rubidium copper trifluoride (space group I4/mcm); r2SCAN+rVV10; volume of the conventional unit cell (Z = 4): 276.8 Å³
SnZn₃O₅ (space group Pmma); r2SCAN+rVV10; unit-cell volume: 209.0 Å³; number of formula units Z: 2
ordered Hf₀.₅Zr₀.₅Cl₄ (space group Cc); r2SCAN+rVV10; conventional cell volume (40 atoms): 1050 Å³; volume per atom: 26.25 Å³
Zr₂LaNaO₆ (space group Fm-3m); rSCAN; volume of the unit cell (40 atoms): 557.2 Å³
HfTi2AlB (space group P4/mmm); HSE; unit cell volume (5 atoms): 82.13 Å³
AgLi₃Sr₄Te₄F₄ (space group I-42m); PET-MAD-S 1.6 (machine-learned potential); unit cell volume: 713.4 Å³; number of atoms in the cell: 32; volume per atom: 22.29 Å³
Ti₂LaBaO₆ (space group Fm-3m); PET-OMat-S (machine-learned potential); unit cell volume (40 atoms): 510.5 Å³
Ge₅Si₂C (space group P3m1); GGA-PBEsol; cell volume V: 153.8 Å³; number of formula units Z: 1
Pt₄Mo₅ (space group I4/mmm); r²SCAN; volume of the unit cell (18 atoms): 275.6 Å³
LiNa2CuS2 (space group P-6m2); PET-OMat-S (machine-learned potential); cell volume (6 atoms): 108.5 Å³
Ti₆CuN₃S₆ (space group P-31m); r²SCAN; volume of the unit cell: 229.4 Å³; number of formula units Z: 1
ZnCdTe₂ (space group P3m1); LDA; unit cell volume: 121.4 Å³; number of formula units Z: 1; volume per atom: 30.36 Å³